Calculated properties

Q: What does DFT-r2SCAN give for orthorhombic AlNbO4 in Cmc2_1, #36?
A: The cell volume (48 atoms) is 565.4 Å³.

Q: What does MS1 give for trigonal CsNaTeSe in P3m1, #156?
A: The volume of the unit cell is 167.0 Å³ and the number of atoms in the cell is 4.

Q: What does DFT-r2SCAN give for β1-NiZn in P4/mmm?
A: The volume of the conventional unit cell (2 atoms) is 23.12 Å³.

Task: estimate the DFT-PBEsol result for InNbO4 in I41/a.
Answer: unit cell volume 273.6 Å³ and number of atoms in the cell 24

Q: What does DFT-PBEsol give for orthorhombic RbNaCdTe2 in Cccm, #66?
A: The cell volume is 694.4 Å³ and the number of formula units Z is 4.

Q: What does r²SCAN+rVV10 give for tetragonal LaSnO in P4/nmm, #129?
A: The cell volume is 144.9 Å³ and the number of atoms in the cell is 6.

Q: What does DFT-r2SCAN give for orthorhombic Ru6GaAl5 in Immm, #71?
A: The volume of the conventional unit cell is 319.0 Å³, the number of atoms in the cell is 24 and the volume per atom is 13.29 Å³.

Q: What does r²SCAN+rVV10 give for tetragonal KMgAs in P4/nmm, #129?
A: The cell volume (6 atoms) is 158.0 Å³.

Task: estimate the DFT (LDA) result for cubic NiAl2 in Fm-3m, #225.
Answer: unit cell volume (Z = 4) 171.5 Å³

Task: estimate the DFT-HSE06 result for CoIr2Pd3 in R32 (remark: doubtful: the cell isn't fully relaxed).
Answer: volume of the unit cell (hexagonal axes) 258.4 Å³ and number of formula units Z 3

Task: estimate the DFT-r2SCAN result for monoclinic Ti5NbC4 in C2/m, #12.
Answer: conventional cell volume (20 atoms) 246.2 Å³

Task: estimate the HISS result for La8Al2Sb2SeS3 in C2/m.
Answer: unit cell volume 959.7 Å³ and number of formula units Z 2